DFT results

Experiment gives unstrained Ga2S3 (γ, F-43m) an electronic permittivity of 5.8 (298 K, infrared reflectivity). According to GGA-PBEsol, hexagonal gallium(III) sulfide (P61, No. 169) (-1% biaxial strain in the (11-20) plane) has a min. optical phonon freq. at Γ (imag. as negative) of 42.46 cm⁻¹, a direction-averaged optical dielectric constant of 6.348 and a directionally averaged long-wavelength refractive index of 2.519.
At the GGA-PBEsol level, AlB2-type titanium diboride (-0.75% uniaxial strain along [11-20]) shows a min. optical phonon freq. at Γ (imag. as negative) of 524.1 cm⁻¹.